DFT results

At the r2SCAN+rVV10 level, MgNp₂Rb₂Se₆ in C2/m, No. 12 shows a size of the spin moment per neptunium atom with spin-orbit interaction included of 2.88 Bohr magnetons.
According to r2SCAN+U, O₆PuTi₂ in C2/m, No. 12 has a size of the spin moment per plutonium atom with spin-orbit interaction included of 3.44 Bohr magnetons and a net spin moment μ_S from a spin-orbit calculation of 3.86 μB per formula unit.
At the DFT (r2SCAN) level, TlNpNbO6 in P-31c shows a size of the spin moment per neptunium atom with spin-orbit interaction included of 0.93 Bohr magnetons and a net spin moment μ_S from a spin-orbit calculation of 0.94 μB per formula unit.
At the r2SCAN+U level, BiMnO₃ in Cc, No. 9 shows a size of the spin moment per manganese atom with spin-orbit interaction included of 3.47 Bohr magnetons.
According to r2SCAN+rVV10, Ag5MnTe6 in C2/m has a size of the spin moment per manganese atom with spin-orbit interaction included of 4.01 Bohr magnetons and a net spin moment μ_S from a spin-orbit calculation of 3.60 μB per formula unit.
At the DFT (r2SCAN) level, CrIr₂Mg in P4/mmm, No. 123 shows a size of the spin moment per chromium atom with spin-orbit interaction included of 2.43 Bohr magnetons.
According to DFT (r2SCAN), FeIrNi₂ in P4/mmm, No. 123 has a size of the spin moment per iron atom with spin-orbit interaction included of 3.22 Bohr magnetons, a size of the spin moment per nickel atom with spin-orbit interaction included of 0.86 Bohr magnetons, a size of the spin moment per iridium atom with spin-orbit interaction included of 0.60 Bohr magnetons and a net spin moment μ_S from a spin-orbit calculation of 5.31 μB per formula unit.
At the r2SCAN+rVV10 level, AuCl₆HgRb₂ in C2/m, No. 12 shows a size of the spin moment per gold atom with spin-orbit interaction included of 0.40 Bohr magnetons.